Calculated properties

With r2SCAN+rVV10, we obtain for BaYSe2 (R3m) an interband ε2 (3 eV) of 0.94 and an interband ε2 (5 eV) of 5.1.
With DFT-r2SCAN, we obtain for Zn5PtLa2 (Cmcm) an interband ε2 (3 eV) of 9.6 and an interband ε2 (5 eV) of 8.3.